With DFT-PBEsol, we obtain for kesterite Cu2ZnSnSe4 in I-4 a conventional cell volume (Z = 2) of 363.4 Å³.

Calculations on Cu17Mg7O24 in Pmm2 with r2SCAN+U yield a unit cell volume of 476.2 Å³ and a number of atoms in the cell of 48.

Calculations on CdAs in Pbca with r2SCAN+D4 yield a volume of the conventional unit cell of 377.9 Å³ and a number of formula units Z of 8.

With DFT (LDA), we obtain for ScSiSe3 in R-3 a unit cell volume (hexagonal axes) of 689.8 Å³, a number of atoms in the cell of 30 and a volume per atom of 22.99 Å³.